First-principles data

Formula, Space group, Theory, Remark, Result
SO3, "P21/c, #14", r²SCAN+rVV10, -, phonon cutoff frequency 1532 cm-1; highest longitudinal-optic mode frequency at the Brillouin zone centre 1532 cm-1; first moment of the normalized phonon density of states 551 cm-1; Debye temperature θD from the average phonon frequency 1058 K; width of the largest phonon bandgap 355 cm-1; ZPE 102.6 meV/atom
YTiO3F, C2/m, r²SCAN, -, phonon cutoff frequency 845 cm-1; highest longitudinal-optic mode frequency at the Brillouin zone centre 845 cm-1; first moment of the normalized phonon density of states 350 cm-1; Debye temperature θD from the average phonon frequency 671 K; width of the largest phonon bandgap 0 cm-1; ZPE 65.0 meV/atom
lithium manganese oxide (Li3MnO4), "Pmn21, #31", r²SCAN+U, -, phonon cutoff frequency 883 cm-1; highest longitudinal-optic mode frequency at the Brillouin zone centre 880 cm-1; first moment of the normalized phonon density of states 418 cm-1; Debye temperature θD from the average phonon frequency 801 K; width of the largest phonon bandgap 193 cm-1; ZPE 77.7 meV/atom
AgCu2PSe4, "I-42m, #121", r²SCAN, -, phonon cutoff frequency 384 cm-1; highest longitudinal-optic mode frequency at the Brillouin zone centre 375 cm-1; first moment of the normalized phonon density of states 153 cm-1; Debye temperature θD from the average phonon frequency 294 K; width of the largest phonon bandgap 148 cm-1; ZPE 28.5 meV/atom
barium ruthenium oxide (BaRuO4), "P21/c, #14", r²SCAN, -, phonon cutoff frequency 864 cm-1; first moment of the normalized phonon density of states 306 cm-1; Debye temperature θD from the average phonon frequency 587 K; width of the largest phonon bandgap 411 cm-1; ZPE 56.9 meV/atom; heat capacity per unit mass at constant volume and 298 K 0.397 J/g·K
Mn(PO4)F, "P-1, #2", r²SCAN+U, -, phonon cutoff frequency 1152 cm-1; first moment of the normalized phonon density of states 487 cm-1; Debye temperature θD from the average phonon frequency 933 K; width of the largest phonon bandgap 284 cm-1; ZPE 90.5 meV/atom; heat capacity per unit mass at constant volume and 298 K 0.677 J/g·K
calcium platinum aluminum oxide (Ca2PtAlO6), "P21/c, #14", r²SCAN, "may be too low, without LO-TO splitting", phonon cutoff frequency 749 cm-1
strontium titanium nitride (SrTiN2), "P4/nmm, #129", r²SCAN, -, phonon cutoff frequency 848 cm-1; highest longitudinal-optic mode frequency at the Brillouin zone centre 848 cm-1; first moment of the normalized phonon density of states 349 cm-1; Debye temperature θD from the average phonon frequency 670 K; width of the largest phonon bandgap 0 cm-1; ZPE 65.0 meV/atom
SrS2O7, "P-1, #2", r²SCAN, -, phonon cutoff frequency 1348 cm-1; highest longitudinal-optic mode frequency at the Brillouin zone centre 1348 cm-1; first moment of the normalized phonon density of states 500 cm-1; Debye temperature θD from the average phonon frequency 960 K; width of the largest phonon bandgap 249 cm-1; ZPE 93.0 meV/atom
SnP3O9, "P-6c2, #188", r²SCAN, "has imaginary modes; may be too low, without LO-TO splitting", phonon cutoff frequency 1190 cm-1
manganese vanadium sulfide (Mn2VS4), "P-1, #2", r²SCAN, "may be too low, without LO-TO splitting", phonon cutoff frequency 353 cm-1
strontium manganese uranium oxide (Sr2MnUO6), "P21/c, #14", r²SCAN+U, -, phonon cutoff frequency 692 cm-1; first moment of the normalized phonon density of states 275 cm-1; Debye temperature θD from the average phonon frequency 527 K; width of the largest phonon bandgap 34 cm-1; ZPE 51.1 meV/atom; heat capacity per unit mass at constant volume and 298 K 0.373 J/g·K
RbHSeO4, "P212121, #19", r²SCAN, -, phonon cutoff frequency 2846 cm-1; highest longitudinal-optic mode frequency at the Brillouin zone centre 2845 cm-1; first moment of the normalized phonon density of states 525 cm-1; Debye temperature θD from the average phonon frequency 1006 K; width of the largest phonon bandgap 1429 cm-1; ZPE 97.6 meV/atom
Tm2CdS4 thiospinel, -, r²SCAN, -, phonon cutoff frequency 346 cm-1; first moment of the normalized phonon density of states 182 cm-1; Debye temperature θD from the average phonon frequency 348 K; width of the largest phonon bandgap 24 cm-1; ZPE 33.8 meV/atom; heat capacity per unit mass at constant volume and 298 K 0.279 J/g·K
chromium tin selenide (Cr3Sn2Se8), "C2/m, #12", r²SCAN, "may be too low, without LO-TO splitting", phonon cutoff frequency 278 cm-1
NaPb2AcSe4, I4/mmm, r²SCAN+rVV10, -, phonon cutoff frequency 187 cm-1; highest longitudinal-optic mode frequency at the Brillouin zone centre 185 cm-1; first moment of the normalized phonon density of states 96 cm-1; Debye temperature θD from the average phonon frequency 185 K; width of the largest phonon bandgap 0 cm-1; ZPE 17.9 meV/atom
B2 HfRu, "Pm-3m, #221", r²SCAN, -, phonon cutoff frequency 218 cm-1; first moment of the normalized phonon density of states 159 cm-1; Debye temperature θD from the average phonon frequency 304 K; width of the largest phonon bandgap 0 cm-1; ZPE 29.5 meV/atom; heat capacity per unit mass at constant volume and 298 K 0.169 J/g·K
Ca2Ga2O5, Ima2, r²SCAN, -, phonon cutoff frequency 757 cm-1; highest longitudinal-optic mode frequency at the Brillouin zone centre 757 cm-1; first moment of the normalized phonon density of states 337 cm-1; Debye temperature θD from the average phonon frequency 646 K; width of the largest phonon bandgap 0 cm-1; ZPE 62.6 meV/atom
barium hafnium molybdenum oxide (Ba3Hf2MoO9), "C2/m, #12", r²SCAN+U, -, phonon cutoff frequency 809 cm-1; first moment of the normalized phonon density of states 290 cm-1; Debye temperature θD from the average phonon frequency 557 K; width of the largest phonon bandgap 58 cm-1; ZPE 54.0 meV/atom; heat capacity per unit mass at constant volume and 298 K 0.306 J/g·K
ZnTeO4, C2/c, r²SCAN, -, phonon cutoff frequency 820 cm-1; first moment of the normalized phonon density of states 381 cm-1; Debye temperature θD from the average phonon frequency 731 K; width of the largest phonon bandgap 37 cm-1; ZPE 70.8 meV/atom; heat capacity per unit mass at constant volume and 298 K 0.430 J/g·K
Fe(C3H6O)2(SCN)2, "P-1, #2", r²SCAN+rVV10, -, phonon cutoff frequency 3174 cm-1; first moment of the normalized phonon density of states 1042 cm-1; Debye temperature θD from the average phonon frequency 1999 K; width of the largest phonon bandgap 854 cm-1; ZPE 193.8 meV/atom; heat capacity per unit mass at constant volume and 298 K 1.09 J/g·K
BaVTeO6, "P-31c, #163", r²SCAN, -, phonon cutoff frequency 720 cm-1; first moment of the normalized phonon density of states 367 cm-1; Debye temperature θD from the average phonon frequency 705 K; width of the largest phonon bandgap 25 cm-1; ZPE 68.3 meV/atom; heat capacity per unit mass at constant volume and 298 K 0.408 J/g·K
AlSiP, "P3m1, #156", r²SCAN, -, phonon cutoff frequency 504 cm-1; highest longitudinal-optic mode frequency at the Brillouin zone centre 504 cm-1; first moment of the normalized phonon density of states 316 cm-1; Debye temperature θD from the average phonon frequency 606 K; width of the largest phonon bandgap 0 cm-1; ZPE 58.7 meV/atom
potassium terbium copper sulfide (KTb2CuS4), "Cmcm, #63", r²SCAN, -, phonon cutoff frequency 334 cm-1; highest longitudinal-optic mode frequency at the Brillouin zone centre 334 cm-1; first moment of the normalized phonon density of states 174 cm-1; Debye temperature θD from the average phonon frequency 334 K; width of the largest phonon bandgap 24 cm-1; ZPE 32.4 meV/atom